Q: What does HSEsol give for Al₂Ga₂Bi₂O₉ [#55]?
A: The volume is 12.1 Å³ per atom.

Task: estimate the r²SCAN+rVV10 result for Cu₂C₄N₂H₃SCl [#2].
Answer: mean Bader charge (Cu) 0.61 e, mean Bader charge (C) 0.49 e, mean Bader charge (N) -1.30 e, mean Bader charge (H) 0.13 e, mean Bader charge (S) -0.26 e and mean Bader charge (Cl) -0.70 e

Q: What does r²SCAN+rVV10 give for the (110) surface of Hg2CdTe2S [Cmc21]?
A: The surface energy is 0.28 J/m².

Task: estimate the r²SCAN with HSE06 band edges result for substitutional Co on the Al site in Al₄BaO₇ [#31] (Wyckoff position 4b at (0.25, 0.18, 0.47), most favourable chemical potential limit for the defect).
Answer: formation energy with Fermi level at valence band top (charge -1) 4.12 eV, formation energy with Fermi level at valence band top (charge -2) 9.84 eV and formation energy with Fermi level at valence band top (charge -3) 16.55 eV